First-principles data

- Ga4O8V in #12: HSE06 calculated minimum direct energy gap 3.19 eV, calculated density 5.32 g/cm3, energy above the convex hull of competing phases -6 meV atom⁻¹
- F6HgLaNa in #143: HSE06 calculated minimum direct energy gap 5.58 eV, calculated band gap including spin-orbit coupling 5.20 eV, calculated direct gap E_g,dir with spin-orbit coupling included 5.37 eV
- C14H8Cu2N6O in #15: HSE06 calculated minimum direct energy gap 1.96 eV, calculated band gap including spin-orbit coupling 1.84 eV
- AuCl3H2Rb6 in #12: HSE06 calculated minimum direct energy gap 3.87 eV, calculated band gap including spin-orbit coupling 3.73 eV, calculated direct gap E_g,dir with spin-orbit coupling included 3.76 eV
- Cl4H2SZn4 in #156: HSE06 calculated minimum direct energy gap 4.92 eV, calculated density 2.74 g/cm3, energy above the convex hull of competing phases 29 meV atom⁻¹
- GeO6Ti2 in #72: GW (G₀W₀@r2SCAN) calculated minimum direct energy gap 6.69 eV, renormalisation factor Z at the valence-band maximum 0.75, Z(CBM) 0.75, calculated band gap including spin-orbit coupling 6.68 eV, calculated direct gap E_g,dir with spin-orbit coupling included 6.68 eV
- Cl5Cs2FNb in #107: HSE06 calculated minimum direct energy gap 2.05 eV
- NaCuMg2F8 in Cmmm: HSE06 calculated minimum direct energy gap 3.43 eV